Calculations on Ba$_{2}$MoO$_{6}$Zn(100) [Fm$\bar{3}$m] (outermost layer half a layer of Ba, subsurface O, from the bulk band edges) with DFT (r2SCAN) yield a surface ionization energy of 4.27 eV.
With DFT (PBEsol), we obtain for a (100)-oriented surface of GaAs (gallium(III) arsenide) [P4$_{2}$/mnm] (film thickness 6.9 Å) a surface ionization energy of 5.07 eV. Experimentally, GaAs (F-43m) has a surface ionisation energy of 5.66 eV (single crystal, (100) face, S-passivated surface, not clean, UPS).
Calculations on CoLaN$_{3}$(010) [C2/m] (film thickness 6.0 Å) with DFT (r2SCAN) yield a surface ionization energy of 2.46 eV.
With DFT (r2SCAN), we obtain for rock-salt calcium sulphide(210) (outermost layer half a layer of CaS, subsurface CaS, from the bulk band edges) a surface ionization energy of 5.12 eV.